Calculated properties

Q: What does DFT-r2SCAN give for InGaO<sub>3</sub> (R-3)?
A: The Pugh's ratio B/G is 2.50, the longitudinal wave speed c<sub>L</sub> is 6.68 km/s, the transverse sound velocity is 3.41 km/s, the Debye velocity is 3.82 km/s, the Debye temperature is 510 K and the amorphous limit of the lattice thermal conductivity is 1.5 W m⁻¹ K⁻¹.

Task: estimate the DFT-r2SCAN result for SrIrSi<sub>3</sub> (I4mm).
Answer: per-atom electron population of the occupied Ir(5d) states 8.2, DOS-weighted average of E − E<sub>F</sub> over occupied Ir 5d states -3.39 eV, per-atom electron population of the occupied Si(3p) states 2.9 and DOS-weighted average of E − E<sub>F</sub> over occupied Si 3p states -3.60 eV

Task: estimate the DFT-r2SCAN result for K<sub>3</sub>PrPm<sub>2</sub>O<sub>6</sub> (C2/m) (remark: 4f levels left out).
Answer: formation energy relative to the convex hull 1 meV per atom and theoretical density 5.05 g cm⁻³

Q: What does DFT (LDA) give for NiAuAg<sub>2</sub> (R3m)?
A: The theoretical band gap E<sub>g</sub> is 0.0 eV.

Task: estimate the r2SCAN+rVV10 result for GaGeAt (Cmcm).
Answer: shortest Ga–Ge bond length 2.44 angstrom and shortest Ga–At bond length 2.81 angstrom

Task: estimate the DFT-HSE06 result for Ca<sub>2</sub>AgCuF<sub>8</sub> (P-1).
Answer: max. abs. magnetic moment per Cu atom (within atomic spheres) 0.81 μ_B and max. abs. magnetic moment per Ag atom (within atomic spheres) 0.63 μ_B

Task: estimate the r2SCAN+rVV10 result for Ru(0001) with a TiO<sub>2</sub>(101) (P4<sub>2</sub>/mnm) overlayer (remark: carriers leaked into the film; this method missed its lab check).
Answer: out-of-plane electronic dielectric constant of the film 7.48

Q: What does HSEsol give for Ga<sub>4</sub>In<sub>3</sub>N<sub>7</sub> (R3m)?
A: The theoretical direct band gap is 1.895 eV and the hole effective mass m<sub>h</sub>* harmonically averaged over directions is 0.601 m_0.

Task: estimate the DFT-r2SCAN result for Ac2AsH3 (C2/m).
Answer: formation energy relative to the convex hull 45 meV per atom, cohesive energy 3.82 eV atom⁻¹, theoretical density 7.58 g cm⁻³ and formation enthalpy with spin-orbit coupling -0.999 eV atom⁻¹

Q: What does r2SCAN with HSE06 band edges give for Li<sub>Ca</sub> in Ba<sub>2</sub>CaC<sub>6</sub>O<sub>6</sub>N<sub>6</sub> (R-3) (atomic chemical potentials pinned by the products of host decomposition) (remark: further charges may be stable)?
A: The defect formation energy at the valence band maximum (q = 0) is 2.97 eV and the defect formation energy at the valence band maximum (q = -1) is 4.13 eV.

Q: What does r2SCAN+rVV10 give for CsRbNaBi (P6<sub>3</sub>mc)?
A: The mean Cs Bader volume is 45.3 Å^3, the mean Rb Bader volume is 34.3 Å^3, the mean Na Bader volume is 15.1 Å^3 and the mean Bi Bader volume is 80.7 Å^3.

Task: estimate the r2SCAN+rVV10 result for Li2BeI4 (I-42m).
Answer: average Li Bader charge 0.89 e, average Be Bader charge 1.62 e and average I Bader charge -0.85 e